At the r2SCAN level, ZnAlAsSe (R3m) (remark: signs depend on the cell's orientation) shows a linear electro-optic coefficient r33 of -1.58 pm/V, a linear electro-optic coefficient r22 of 1.41 pm/V, a linear electro-optic coefficient r51 of 1.24 pm/V and a linear electro-optic coefficient r13 of 1.22 pm/V.
According to r2SCAN, cubic IrAsTe (P213) (remark: signs depend on the cell's orientation) has a linear electro-optic coefficient r41 of 0.45 pm/V.
According to r2SCAN, beta-SnWO4 (remark: signs depend on the cell's orientation) has a linear electro-optic coefficient r41 of -0.28 pm/V.
According to r2SCAN, tetragonal Na3SbS4 (remark: signs depend on the cell's orientation) has a linear electro-optic coefficient r63 of 4.55 pm/V and a linear electro-optic coefficient r41 of 3.10 pm/V.
At the r2SCAN level, cubic yttrium bismuth oxide Y3Bi5O12 (I-43m) (remark: signs depend on the cell's orientation) shows a linear electro-optic coefficient r41 of -1.97 pm/V.
According to r²SCAN and r²SCAN+rVV10, Ag2Al2Te3S (C2) (remark: signs depend on the cell's orientation) has a linear electro-optic coefficient r43 of -2.42 pm/V, a linear electro-optic coefficient r63 of -2.20 pm/V, a linear electro-optic coefficient r12 of 2.02 pm/V, a linear electro-optic coefficient r32 of -1.99 pm/V, a linear electro-optic coefficient r52 of -1.89 pm/V and a linear electro-optic coefficient r41 of -1.77 pm/V.
According to r2SCAN, orthorhombic magnesium mercury sulfide Mg2HgS3 (Fdd2) (remark: signs depend on the cell's orientation) has a linear electro-optic coefficient r13 of -5.50 pm/V, a linear electro-optic coefficient r23 of 4.82 pm/V, a linear electro-optic coefficient r51 of -3.91 pm/V, a linear electro-optic coefficient r42 of 3.83 pm/V and a linear electro-optic coefficient r33 of -0.19 pm/V.
According to r²SCAN and r²SCAN+rVV10, In3ZrF7 (P1) (remark: signs depend on the cell's orientation) has a linear electro-optic coefficient r43 of -1.60 pm/V, a linear electro-optic coefficient r33 of 0.89 pm/V, a linear electro-optic coefficient r61 of -0.59 pm/V, a linear electro-optic coefficient r12 of 0.50 pm/V, a linear electro-optic coefficient r62 of -0.46 pm/V and a linear electro-optic coefficient r41 of 0.27 pm/V.
According to r2SCAN, orthorhombic strontium silver tin sulfide SrAg2SnS4 (I222) (remark: signs depend on the cell's orientation) has a linear electro-optic coefficient r52 of -3.30 pm/V, a linear electro-optic coefficient r41 of -3.19 pm/V and a linear electro-optic coefficient r63 of -2.27 pm/V.
At the r2SCAN level, fresnoite (Ba2TiSi2O8) (remark: signs depend on the cell's orientation) shows a linear electro-optic coefficient r51 of 4.71 pm/V, a linear electro-optic coefficient r13 of 2.81 pm/V and a linear electro-optic coefficient r33 of -0.63 pm/V.
According to r²SCAN and r²SCAN+rVV10, tetragonal silver indium gallium selenide AgIn4GaSe8 (P-42m) (remark: signs depend on the cell's orientation) has a linear electro-optic coefficient r41 of 5.08 pm/V and a linear electro-optic coefficient r63 of 4.23 pm/V.
According to r²SCAN and r²SCAN+rVV10, triclinic AsTeS2 (P1) (remark: signs depend on the cell's orientation) has a linear electro-optic coefficient r52 of 0.35 pm/V, a linear electro-optic coefficient r21 of -0.34 pm/V, a linear electro-optic coefficient r61 of -0.27 pm/V, a linear electro-optic coefficient r31 of 0.26 pm/V, a linear electro-optic coefficient r51 of -0.09 pm/V and a linear electro-optic coefficient r13 of 0.05 pm/V.
At the r2SCAN level, tetragonal cadmium zinc sulfide CdZnS2 (I-42d) (remark: signs depend on the cell's orientation) shows a linear electro-optic coefficient r63 of -2.70 pm/V and a linear electro-optic coefficient r41 of -2.51 pm/V.
At the r2SCAN level, rhombohedral bismuth scandium oxide BiScO3 (R3m) (remark: signs depend on the cell's orientation) shows a linear electro-optic coefficient r33 of 7.17 pm/V, a linear electro-optic coefficient r51 of 4.59 pm/V, a linear electro-optic coefficient r13 of 3.87 pm/V and a linear electro-optic coefficient r22 of 1.15 pm/V.
At the r2SCAN level, monoclinic Na4MgGe2Se6 (C2) (remark: signs depend on the cell's orientation) shows a linear electro-optic coefficient r22 of -1.53 pm/V, a linear electro-optic coefficient r32 of 0.50 pm/V, a linear electro-optic coefficient r52 of -0.41 pm/V, a linear electro-optic coefficient r61 of -0.30 pm/V, a linear electro-optic coefficient r41 of 0.24 pm/V and a linear electro-optic coefficient r43 of 0.19 pm/V.
According to r2SCAN, monoclinic indium aluminum nitride InAl2N3 (Cc) (remark: signs depend on the cell's orientation) has a linear electro-optic coefficient r42 of 0.23 pm/V, a linear electro-optic coefficient r51 of 0.22 pm/V, a linear electro-optic coefficient r31 of -0.07 pm/V and a linear electro-optic coefficient r53 of -0.02 pm/V.